Computed values

According to r²SCANh, Nb16 O32 Pb1 Sr7 in #8 has a unit cell volume of 1494 Å³, a number of formula units Z of 2 and a volume per atom of 13.34 Å³.

At the PET-OMAD-S (machine-learned potential) level, ordered Mg₀.₂₅Cd₀.₇₅S₀.₅Se₀.₅ in #166 shows a unit cell volume (hexagonal axes, 24 atoms) of 491.1 Å³.

According to r²SCAN+D4, Cd2 F2 S1 in #9 has a unit cell volume of 357.8 Å³ and a number of formula units Z of 4.

According to PBEsol, Mo2 Nb2 W1 in #12 has a unit cell volume (10 atoms) of 161.7 Å³.

According to r2SCAN, In1 N2 Ta1 in #166 has a unit cell volume (hexagonal axes) of 170.3 Å³ and a number of atoms in the cell of 12.

According to r2SCAN, Zn3BN3 in R-3 has a unit cell volume (hexagonal axes, 126 atoms) of 1501 Å³.

According to PBEsol, C2Ge7Si3 in P3m1 has a unit cell volume of 218.0 Å³ and a number of atoms in the cell of 12.

According to OFR2, MoIrSi in P-62m has a unit cell volume of 126.9 Å³ and a number of formula units Z of 3.

According to MACE-MPA-0+D3(BJ) (machine-learned potential), Hf2 Mg1 O6 Zn1 in #146 has a unit cell volume (hexagonal axes) of 348.2 Å³ and a number of formula units Z of 3.

According to PET-MAD-S 1.6 (machine-learned potential), CsLiHgS2 in I-4m2 has a unit cell volume of 261.3 Å³ and a number of atoms in the cell of 10.

At the PBEsol level, Hf2 N1 Si1 in #71 shows a unit cell volume of 119.2 Å³, a number of atoms in the cell of 8 and a volume per atom of 14.90 Å³.

According to PBE, HfZrCN in Cm has a unit cell volume of 99.41 Å³ and a number of formula units Z of 2.

According to SevenNet-0 (machine-learned potential), Co2 Ir1 Pt1 in #12 has a unit cell volume (Z = 2) of 106.4 Å³.

At the r2SCAN level, B2 PtAl in #221 shows a unit cell volume of 28.82 Å³, a number of formula units Z of 1 and a volume per atom of 14.41 Å³.

At the r2SCAN level, HfZrMnSi2 in C2/m shows a unit cell volume of 329.6 Å³ and a number of formula units Z of 4.

According to r²SCAN+rVV10, ordered Ta₀.₈Nb₀.₂W in #123 has a unit cell volume (10 atoms) of 166.5 Å³.

At the PBEsol level, ordered Ga₀.₅Al₀.₅BSb₂ in #38 shows a unit cell volume (16 atoms) of 367.9 Å³ and a volume per atom of 22.99 Å³.

According to PBEsol, C1 Ge1 Zr2 in #166 has a unit cell volume (hexagonal axes, Z = 3) of 193.6 Å³ and a volume per atom of 16.13 Å³.

At the PET-OMat-S (machine-learned potential) level, PbMgSeTe in R3m shows a unit cell volume (hexagonal axes, 12 atoms) of 337.7 Å³.

At the LDA level, cubic barium fluoride in #225 shows a unit cell volume (Z = 4) of 222.6 Å³.

According to r²SCAN+rVV10, Cs1 K1 S4 W1 in #11 has a unit cell volume (14 atoms) of 424.1 Å³ and a volume per atom of 30.29 Å³.

According to HSE06, Ti6IrGa2 in P-62m has a unit cell volume (Z = 1) of 146.6 Å³ and a volume per atom of 16.29 Å³.

According to r²SCAN+SOC, Hf1 In2 Zn1 in #119 has a unit cell volume (Z = 2) of 162.6 Å³ and a volume per atom of 20.32 Å³.

At the r²SCAN+rVV10 level, Cu2 S3 Se1 Si1 Zn1 in #8 shows a unit cell volume of 294.9 Å³ and a number of formula units Z of 2.